Simulation summary

Q: What does PBEsol give for ScPdAg (Fmm2, no. 42)?
A: The cell volume V (Z = 4) is 206.0 Å³.

Task: estimate the EAM (force field) result for Al5Ni (P4/mmm, no. 123).
Answer: volume of the conventional unit cell 94.66 Å³ and number of atoms in the cell 6

Q: What does r2SCAN+SOC give for KRb3Sr4Bi3As (I4mm, no. 107)?
A: The unit cell volume (Z = 2) is 1095 Å³ and the volume per atom is 45.62 Å³.

Task: estimate the vdW-DF-C09 result for K2PbF6 (P-3m1, no. 164).
Answer: unit cell volume (Z = 1) 137.2 Å³ and volume per atom 15.25 Å³

Task: estimate the r2SCAN result for CsRbCaBrI3 (Imm2, no. 44).
Answer: unit cell volume (14 atoms) 659.8 Å³ and volume per atom 47.13 Å³

Task: estimate the PBEsol result for Ga7As2Sb5 (R3m, no. 160).
Answer: volume of the unit cell (hexagonal axes) 1128 Å³ and number of atoms in the cell 42

Q: What does r2SCAN+rVV10 give for Cs3SiB11H2 (I4mm)?
A: The unit cell volume (Z = 2) is 484.2 Å³.

Q: What does PET-OMat-S (machine-learned potential) give for Cd3HgZn4Se8 (R3m)?
A: The conventional cell volume (hexagonal axes) is 1287 Å³ and the number of atoms in the cell is 48.

Task: estimate the PET-OMat-S+D3(BJ) (machine-learned potential) result for Cs2HgTe (Fm-3m, no. 225).
Answer: conventional cell volume 706.2 Å³ and number of formula units Z 4

Task: estimate the PBE result for W8AlGe (R-3m, no. 166).
Answer: unit cell volume (hexagonal axes, Z = 3) 474.9 Å³

Q: What does r2SCAN+rVV10 give for V4SiAs4 (P21/m, no. 11)?
A: The unit cell volume (Z = 2) is 272.3 Å³.

Task: estimate the r2SCAN result for NiFe3S6 (Cm, no. 8).
Answer: volume of the unit cell (Z = 2) 352.8 Å³

Q: What does PET-OMat-S (machine-learned potential) give for Mg3RhAl3Si2 (P-62m)?
A: The cell volume is 154.9 Å³ and the number of atoms in the cell is 9.

Task: estimate the r2SCAN result for WMoSe2I2 (Imm2, no. 44).
Answer: cell volume (24 atoms) 595.9 Å³

Q: What does r2SCAN give for Nb2TaMo (Fm-3m, no. 225)?
A: The cell volume V (Z = 4) is 276.8 Å³ and the volume per atom is 17.30 Å³.

Q: What does PBEsol give for CsRb3Te2 (P-4m2, no. 115)?
A: The conventional cell volume is 310.1 Å³ and the number of formula units Z is 1.